DFT results

## La2BC (#12)
r²SCAN+rVV10 results
volume of the unit cell: 379.5 Å³
number of formula units Z: 4
volume per atom: 23.72 Å³

## intermetallic ScGaCo2 (#139)
HSE06 hybrid DFT results
volume of the unit cell (8 atoms): 102.8 Å³

## intermetallic BaZn2 (#74)
GGA-PBE results
volume of the unit cell: 319.3 Å³
number of formula units Z: 4

## SrAlSbTe4 (C2/m)
r2SCAN meta-GGA results
volume of the unit cell: 1053 Å³
number of formula units Z: 4

## GaIn2N3 (gallium indium nitride) (#164)
PET-OMAD-S (machine-learned potential) results
volume of the unit cell (Z = 1): 69.19 Å³

## intermetallic Sc3Ni4Sn2 (#164)
r2SCAN meta-GGA results
volume of the unit cell (Z = 1): 141.6 Å³

## Ga3B5In4P8As4 (C2)
PET-OMat-S (machine-learned potential) results
volume of the unit cell: 909.8 Å³
number of formula units Z: 2

## CsRbMnI6 (cesium rubidium manganese iodide) (#216)
WC results
volume of the unit cell: 1324 Å³
number of atoms in the cell: 36

## intermetallic Li2Hg2In (#127)
r2SCAN meta-GGA results
volume of the unit cell (10 atoms): 199.9 Å³

## K5LiO2Po (#123)
PET-MAD-S 1.6 (machine-learned potential) results
volume of the unit cell (9 atoms): 261.3 Å³

## Cs2SO4 (Pnma)
rVV10 results
volume of the unit cell (28 atoms): 558.9 Å³

## intermetallic ReAg (#221)
r2SCAN meta-GGA results
volume of the unit cell: 31.00 Å³
number of atoms in the cell: 2
volume per atom: 15.50 Å³

## CsH2PO3 (#14)
r2SCAN meta-GGA results
volume of the unit cell (Z = 8): 906.1 Å³

## Li7Cd4Al2P7 (lithium cadmium aluminum phosphide) (#1)
r2SCAN meta-GGA results
volume of the unit cell: 363.2 Å³
number of atoms in the cell: 20

## CaMgPdGa2 (Imm2)
r2SCAN meta-GGA results
volume of the unit cell (Z = 2): 202.0 Å³

## Be2AsP7 (#1)
r2SCAN meta-GGA results
volume of the unit cell: 177.7 Å³
number of formula units Z: 1
volume per atom: 17.77 Å³

## SiC (#115)
LAK results
volume of the unit cell (8 atoms): 84.94 Å³

## Ne (#225)
rVV10 results
remark: doubtful: two programs disagree under rVV10
volume of the unit cell (4 atoms): 74.07 Å³
volume per atom: 18.52 Å³

## Co2Cu (P2/m)
GGA-PBE results
volume of the unit cell: 67.64 Å³
number of atoms in the cell: 6
volume per atom: 11.27 Å³

## Sn3Se4 (tin selenide) (#166)
r²SCAN+rVV10 results
volume of the unit cell (hexagonal axes, Z = 3): 555.4 Å³
volume per atom: 26.45 Å³

## Tl2CdPbS4 (thallium cadmium lead sulfide) (#125)
SevenNet-0 (machine-learned potential) results
volume of the unit cell (16 atoms): 425.8 Å³
volume per atom: 26.61 Å³

## PtPdRu2Si4 (platinum palladium ruthenium silicide) (#6)
GGA-PBE results
volume of the unit cell (8 atoms): 114.2 Å³

## Cd4SSe2Te (#38)
Stillinger-Weber (force field) results
volume of the unit cell: 454.6 Å³
number of atoms in the cell: 16
volume per atom: 28.41 Å³

## CaCuSb (calcium copper antimonide) (#216)
r²SCAN+D4 results
volume of the unit cell (12 atoms): 272.8 Å³